Calculated properties

crystal  symmetry  functional  1L electron affinity [eV]  layer height h from lowest to highest nucleus [Å]  lattice strain on going from bulk to free-standing monolayer [%]  repeat distance per layer in the bulk [Å]  minimum interlayer atom–atom distance [Å]
Po2SSb2  R-3m, rhombohedral  r2SCAN+rVV10  4.05  6.91  -0.4  10.04  3.98